First-principles data

crystal & space group & functional & result \\
\hline
Sn12Pt4Rb & No. 204 & Eliashberg theory (on r2SCAN's linear response, with PBEsol's spin-orbit correction) & Sommerfeld constant from r2SCAN with any spin-orbit coupling correction included 22.18 mJ/(mol K²); anisotropic Migdal–Eliashberg critical temperature T_c (r²SCAN, SOC-corrected where applicable) 0.5 K; λ_ep 0.49; superconducting transition temperature from isotropic Eliashberg theory 0.5 K; r2SCAN London penetration depth λ_L in the clean limit, including any SOC correction 91 nm; ξ_0 (clean limit, r2SCAN + any SOC correction) 731 nm \\
Sc3MgC4 & Immm & r2SCAN with the coupling to phonons & Sommerfeld constant from r2SCAN with any spin-orbit coupling correction included 5.86 mJ/(mol K²) \\
Ta2N (ditantalum nitride) & No. 162 & Eliashberg theory (on r2SCAN's linear response, with PBEsol's spin-orbit correction) & Sommerfeld constant from r2SCAN with any spin-orbit coupling correction included 3.03 mJ/(mol K²); anisotropic Migdal–Eliashberg critical temperature T_c (r²SCAN, SOC-corrected where applicable) 0.5 K; λ_ep 0.42; superconducting transition temperature from isotropic Eliashberg theory 0.5 K; r2SCAN London penetration depth λ_L in the clean limit, including any SOC correction 61 nm; coherence length ξ of the defect-free superconductor 1055 nm \\
ReWTa2 & No. 225 & Eliashberg theory (on r2SCAN's linear response, with PBEsol's spin-orbit correction) & Sommerfeld constant from r2SCAN with any spin-orbit coupling correction included 4.65 mJ/(mol K²); anisotropic Migdal–Eliashberg critical temperature T_c (r²SCAN, SOC-corrected where applicable) 0.0 K; r2SCAN electron-phonon coupling constant λ including any spin-orbit correction 0.20; T_c (iso. Eliashberg, r2SCAN, incl. any SOC correction) 0.0 K; twice the first moment of the Eliashberg function α²F(ω) 77.2 meV²; logarithmic average phonon frequency ω_log in r2SCAN, including any spin-orbit correction 18.2 meV \\
CuSe2 (copper diselenide) & No. 205 & r2SCAN with the coupling to phonons & Sommerfeld constant from r2SCAN with any spin-orbit coupling correction included 6.56 mJ/(mol K²) \\
C15 Be2Ta & - & Eliashberg theory (on r2SCAN's linear response, with PBEsol's spin-orbit correction) & Sommerfeld constant from r2SCAN with any spin-orbit coupling correction included 3.68 mJ/(mol K²); anisotropic Migdal–Eliashberg critical temperature T_c (r²SCAN, SOC-corrected where applicable) 0.0 K; λ_ep 0.30; superconducting transition temperature from isotropic Eliashberg theory 0.0 K; electron–phonon coupling constant times mean square phonon energy (r2SCAN, including any spin–orbit correction) 385 meV²; logarithmic average phonon frequency ω_log in r2SCAN, including any spin-orbit correction 23.4 meV \\
Rh3La4Si & No. 25 & r2SCAN with the coupling to phonons & Sommerfeld constant from r2SCAN with any spin-orbit coupling correction included 17.40 mJ/(mol K²) \\
Ti4GeN3 & No. 194 & r2SCAN with the coupling to phonons & Sommerfeld constant from r2SCAN with any spin-orbit coupling correction included 12.43 mJ/(mol K²) \\